According to r²SCAN, orthorhombic IrAgB [Fdd2] has a density of electronic states at εF of 0.17 per eV per atom.

At the r2SCAN+rVV10 level, Na3YU2Te6 [C2/m] shows an E above hull of 2 meV atom⁻¹, a cohesive energy (E_coh) of 4.19 eV atom⁻¹, a volumetric mass density of 5.99 g/cm³ and a formation energy with SOC of -1.269 eV atom⁻¹.

According to r2SCAN+rVV10 shifted to the HSE06 gap, rhombohedral Bi2SnS4 [R-3m] has a calculated absorption onset energy minus bandgap of 0.34 eV, a photon energy hν at the 10 per micron onset of direct absorption of 1.79 eV, a 589 nm absorption coefficient due to k-conserving transitions of 21 per μm and an ideal PCE at 0.5 μm absorber thickness (direct transitions only) of 24.4 %.

According to Boltzmann equation in the hybrid HSE06, trigonal BaTa2O6 [P-31m] (temperature: 300) has a direction-averaged lattice thermal conductivity κ_lat at 300 K from the HSE06 phonon BTE of 3.41 W m-1 K-1, a LTC in the most thermally resistive direction at 300 K from the phonon Boltzmann equation at the HSE06 level of 1.82 W m-1 K-1, a max/min LTC anisotropy at 300 K (DFT-HSE06 + BTE) of 2.32, a mean relative phonon linewidth at 300 K (BTE, HSE06) of 2.62 % and a proportion of lattice thermal conductivity due to interband phonon tunnelling at 300 K (Boltzmann transport, HSE06) of 7.24 %.

According to MS0, tetragonal Pt2Cu2Al [I4/mmm] (fixed Co2Cu2Al cell) has a near-Fermi-level density of states (DOS, window half-width ≈ 0.2 eV) of 0.217 states/eV per atom.

At the PBEsol level, monoclinic SrHf20S12 [P2/m] shows a K0 of 117 GPa.

At the r²SCAN level, SiO2/HfO2 (amorphous, oxide dipole layer with Cs/Al = 75/25) (remark: a learned potential made the glass) shows an increase in total thickness (Δd) of 3.48 Å and an excess energy per cation over the crystalline oxide of -1.29 eV.

At the r2SCAN+U level, trigonal AgNiCrF6 [P-31c] shows an E above hull of 27 meV atom⁻¹ and a volumetric mass density of 4.52 g/cm³.

At the mTASK level, orthorhombic BeCd4Se3Te2 [Imm2] shows a calculated band-gap energy of 2.00 eV.

At the r²SCAN level, monoclinic La4RuAg [C2/c] shows a density of electronic states at εF of 1.04 per eV per atom.

At the r²SCAN level, cubic Y4RhAl [F-43m] (remark: without LO-TO splitting) shows a highest-frequency Γ mode without LO–TO splitting of 241 1/cm.

At the r2SCAN+rVV10 level, a nanosheet of monoclinic WMo2S3Te3 [Cm] (1L) shows a calculated smallest valence-to-conduction band gap at the same k-point of 1.446 eV.

At the r2SCAN+rVV10 level, NiIrBi6 [C2/m] shows a cell volume per atom of 27.8 Å^3/atom.

According to MACE-MPA-0 (machine-learned potential), neutral antisite tin on the titanium sublattice in tetragonal Ti2CuSn [P4/mmm] (32-atom cell, μi = μi(pure element)) has a formation energy of 0.96 eV.

At the r2SCAN+rVV10 level, trigonal TiMoTe3F [P3m1] shows an E above hull of 229 meV atom⁻¹, a cohesive energy (E_coh) of 4.22 eV atom⁻¹, a volumetric mass density of 6.72 g/cm³ and a formation energy with SOC of -0.989 eV atom⁻¹.

At the r2SCAN+rVV10 with HSE06 band edges level, F on Se's site in SiSe2 [I4/mcm] shows a number of singly occupied orbitals in the +1 charge state of 0.00, a number of singly occupied orbitals in the 0 charge state of 1 and a number of singly occupied orbitals in the -1 charge state of 0.00.